DFT results

r2SCAN run on YZr2Rh [Immm] finished: hull distance = 106 meV/atom, cohesive energy = 5.63 eV per atom, DOS at EF = 0.72 per eV per atom, Sommerfeld constant without mass enhancement = 6.76 mJ/(mol K²), ρ = 7.02 g cm⁻³
r2SCAN run on Fe3PdAs8 [P2/m] finished: hull distance = 8 meV/atom, cohesive energy = 3.60 eV per atom, DOS at EF = 0.22 per eV per atom, Sommerfeld constant without mass enhancement = 6.2 mJ/(mol K²), ρ = 7.50 g cm⁻³
r2SCAN run on Cu15Zn [P4/mmm] finished: hull distance = 1 meV/atom, cohesive energy = 3.76 eV per atom, DOS at EF = 0.29 per eV per atom, Sommerfeld constant without mass enhancement = 10.7 mJ/(mol K²), ρ = 9.15 g cm⁻³
r2SCAN run on Hf4Ir3Cu [I4/mmm] finished: hull distance = 48 meV/atom, cohesive energy = 7.15 eV per atom, DOS at EF = 0.54 per eV per atom, Sommerfeld constant without mass enhancement = 10.16 mJ/(mol K²), ρ = 16.14 g cm⁻³, formation energy with SOC = -0.815 eV per atom
r2SCAN run on ytterbium rhodium silicide (YbRh2Si2) [I4/mmm] finished: hull distance = 0.0 meV/atom, cohesive energy = 5.57 eV per atom, DOS at EF = 0.69 per eV per atom, Sommerfeld constant without mass enhancement = 8.15 mJ/(mol K²), ρ = 8.90 g cm⁻³, formation energy with SOC = -1.130 eV per atom; vs experiment: Sommerfeld coefficient 1420 mJ/(mol K²) (normal state, zero field)
r2SCAN run on SrIrPdGaSn [P4/nmm] finished: hull distance = 51 meV/atom, cohesive energy = 4.48 eV per atom, DOS at EF = 0.49 per eV per atom, Sommerfeld constant without mass enhancement = 5.80 mJ/(mol K²), ρ = 9.07 g cm⁻³, formation energy with SOC = -0.648 eV per atom
r2SCAN run on Zr2VFe5B2 [P4/mbm] finished: hull distance = 209 meV/atom, cohesive energy = 5.41 eV per atom, DOS at EF = 0.75 per eV per atom, Sommerfeld constant without mass enhancement = 17.7 mJ/(mol K²), ρ = 7.50 g cm⁻³
r2SCAN run on Ni7SnAs2 [I4/mmm] finished: hull distance = 14 meV/atom, cohesive energy = 4.35 eV per atom, DOS at EF = 0.53 per eV per atom, Sommerfeld constant without mass enhancement = 12.5 mJ/(mol K²), ρ = 8.71 g cm⁻³, formation energy with SOC = -0.196 eV per atom
r2SCAN run on La12Ni6Sb [Im-3] finished: hull distance = 12 meV/atom, cohesive energy = 4.44 eV per atom, DOS at EF = 1.18 per eV per atom, Sommerfeld constant without mass enhancement = 53.0 mJ/(mol K²), ρ = 6.61 g cm⁻³, formation energy with SOC = -0.352 eV per atom
r2SCAN run on La2Ni3AuGe4 [P-4m2] finished: hull distance = 20 meV/atom, cohesive energy = 4.77 eV per atom, DOS at EF = 0.51 per eV per atom, Sommerfeld constant without mass enhancement = 12.0 mJ/(mol K²), ρ = 8.72 g cm⁻³, formation energy with SOC = -0.700 eV per atom
r2SCAN run on Mo2RhPt [Pmm2] finished: hull distance = 0.0 meV/atom, cohesive energy = 5.89 eV per atom, DOS at EF = 0.53 per eV per atom, Sommerfeld constant without mass enhancement = 5.00 mJ/(mol K²), ρ = 13.76 g cm⁻³, formation energy with SOC = -0.289 eV per atom
r2SCAN run on LaAg [Cmcm] finished: hull distance = 10 meV/atom, cohesive energy = 3.66 eV per atom, DOS at EF = 0.90 per eV per atom, Sommerfeld constant without mass enhancement = 4.26 mJ/(mol K²), ρ = 7.13 g cm⁻³; vs experiment: LaAg (Pm-3m): Sommerfeld coefficient 9.9 mJ/(mol K²)
r2SCAN run on Ag5Ga4Sn [C2/m] finished: hull distance = 97 meV/atom, cohesive energy = 2.81 eV per atom, DOS at EF = 0.32 per eV per atom, Sommerfeld constant without mass enhancement = 7.5 mJ/(mol K²), ρ = 8.53 g cm⁻³, formation energy with SOC = 0.088 eV per atom
r2SCAN run on Gd3Mg3PtGe2 [P-62m] finished: hull distance = 0.0 meV/atom, cohesive energy = 4.27 eV per atom, DOS at EF = 0.42 per eV per atom, Sommerfeld constant without mass enhancement = 9.00 mJ/(mol K²), ρ = 7.41 g cm⁻³, formation energy with SOC = -0.865 eV per atom
r2SCAN run on LaAu4 [I4/mmm] finished: hull distance = 31 meV/atom, cohesive energy = 4.16 eV per atom, DOS at EF = 0.30 per eV per atom, Sommerfeld constant without mass enhancement = 3.50 mJ/(mol K²), ρ = 14.15 g cm⁻³, formation energy with SOC = -0.627 eV per atom
r2SCAN+rVV10 run on YHgTc2O8 [P-3m1] finished: hull distance = 125 meV/atom, cohesive energy = 5.25 eV per atom, DOS at EF = 0.38 per eV per atom, Sommerfeld constant without mass enhancement = 10.7 mJ/(mol K²), ρ = 4.31 g cm⁻³, formation energy with SOC = -1.807 eV per atom
r2SCAN run on Ti9NbZn2 [P4/mmm] finished: hull distance = 54 meV/atom, cohesive energy = 4.33 eV per atom, DOS at EF = 1.10 per eV per atom, Sommerfeld constant without mass enhancement = 31.1 mJ/(mol K²), ρ = 5.43 g cm⁻³
r2SCAN run on Zr6ZnSn2 [P-62m] finished: hull distance = 17 meV/atom, cohesive energy = 5.12 eV per atom, DOS at EF = 0.93 per eV per atom, Sommerfeld constant without mass enhancement = 19.80 mJ/(mol K²), ρ = 7.07 g cm⁻³, formation energy with SOC = -0.438 eV per atom
r2SCAN run on ErAu2 [I4/mmm] (remark: 4f levels left out) finished: hull distance = 0.0 meV/atom, DOS at EF = 0.32 per eV per atom, Sommerfeld constant without mass enhancement = 2.28 mJ/(mol K²), ρ = 15.36 g cm⁻³, formation energy with SOC = -0.963 eV per atom
r2SCAN run on Ni4PdAu [F-43m] finished: hull distance = 126 meV/atom, cohesive energy = 4.27 eV per atom, DOS at EF = 0.89 per eV per atom, Sommerfeld constant without mass enhancement = 12.54 mJ/(mol K²), ρ = 12.02 g cm⁻³, formation energy with SOC = 0.081 eV per atom
r2SCAN run on Pd14ZnAs [Amm2] finished: hull distance = 63 meV/atom, cohesive energy = 3.99 eV per atom, DOS at EF = 1.03 per eV per atom, Sommerfeld constant without mass enhancement = 39.0 mJ/(mol K²), ρ = 11.35 g cm⁻³
r2SCAN run on Zr3Ni2RuGa3 [P-62m] finished: hull distance = 36 meV/atom, cohesive energy = 5.24 eV per atom, DOS at EF = 0.30 per eV per atom, Sommerfeld constant without mass enhancement = 6.39 mJ/(mol K²), ρ = 8.09 g cm⁻³
r2SCAN run on VZn2Al [P4/mmm] finished: hull distance = 0.0 meV/atom, cohesive energy = 3.00 eV per atom, DOS at EF = 0.26 per eV per atom, Sommerfeld constant without mass enhancement = 2.44 mJ/(mol K²), ρ = 6.24 g cm⁻³
r2SCAN run on Mg4Ga2N [I4_1/amd] finished: hull distance = 0.0 meV/atom, cohesive energy = 2.91 eV per atom, DOS at EF = 0.11 per eV per atom, Sommerfeld constant without mass enhancement = 1.82 mJ/(mol K²), ρ = 3.69 g cm⁻³